Simulation summary

Crystal	Symmetry	Case	Functional	Result
AlBeCuSe3	No. 8	-	r2SCAN	formation energy from the elements -0.79 eV per atom
GePtSr	No. 187	-	r2SCAN	wavelength of the dip in R(λ) 400 nm; reflectance at the dip minimum 33 %
CoAgTe4	P2/m	at 1 GPa	HSE06	lowest zone-center optical phonon frequency (negative if imaginary) 62.02 1/cm
La3Pt2Sn4	C2/m	-	r2SCAN	Drude plasma energy ħΩ_p 2.50 eV; root mean square (RMS) electron velocity on the Fermi surface 3.88 ×10⁵ m/s; figure of merit ρ_0λ 32.0 ×10⁻¹⁶ Ω m²; plasma frequency along the direction where it is lowest 2.07 eV; maximum plasma frequency 3.10 eV; ρλ along the most favorable axis 21.3 ×10⁻¹⁶ Ω m²
Sr3Ca5Mn7FeO24	Cm	-	r2SCAN+U	formation energy from the elements -2.48 eV per atom
Cs2Li14Pb3O14	Immm	electrons	HSE06 + SOC	Seebeck coefficient S at T = 900 K and doping concentration 1e+18 cm⁻³ -571 μV K⁻¹; Seebeck coefficient S at T = 900 K and doping concentration 1e+19 cm⁻³ -374 μV K⁻¹; Seebeck coefficient S at T = 900 K and doping concentration 1e+20 cm⁻³ -188 μV K⁻¹; Seebeck coefficient S at T = 900 K and doping concentration 1e+21 cm⁻³ -53 μV K⁻¹
Ni4PdV5	No. 123	-	r2SCAN	Drude plasma energy ħΩ_p 3.74 eV; root mean square (RMS) electron velocity on the Fermi surface 2.85 ×10⁵ m/s; figure of merit ρ_0λ 11.3 ×10⁻¹⁶ Ω m²; plasma frequency along the direction where it is lowest 3.71 eV; maximum plasma frequency 3.80 eV; ρλ along the most favorable axis 10.6 ×10⁻¹⁶ Ω m²
AgGa2LiS4	No. 121	+2.4% (001) biaxial strain	r2SCAN	strain energy per atom 6.403 meV/atom; mean in-plane normal stress in the tension-positive convention 2.015 GPa
NbRhSb	No. 216	-	r2SCAN	antimony 5p occupation number per atom 3.5; mean energy of the filled antimony 5p states measured from the Fermi level -4.68 eV
CaCrMg30O32	No. 123	-	HSE06	largest absolute integrated magnetization in any Cr atomic sphere 3.17 μB
BaPdSb2	No. 63	-	r2SCAN	shear modulus G 26 GPa; Young's modulus (Y) 67 GPa
Ni0.75Fe0.25CO3	No. 167	configurationally random alloy	HSE06	calculated band-gap energy 3.37 eV
Cl2Mg2S	No. 164	-	r2SCAN	volume per atom 21.1 A^3/atom
Ba6S3Se2Te	No. 12	T = 300 K	r2SCAN+rVV10	median MFP of heat-carrying phonons 41 nm; median phonon group velocity (heat-carrying modes) 1.8 km/s; median relaxation time of heat-carrying phonons 21 ps
RaSrMgWO6	F-43m	-	r2SCAN	energy above the ground-state hull 23 meV/atom; cohesive energy E_c 5.94 eV per atom; D_calc 7.75 g cm⁻³; formation enthalpy with spin-orbit coupling -2.935 eV per atom
C12H16Br2CuN8	No. 15	-	r2SCAN+rVV10	volume per atom 10.4 A^3/atom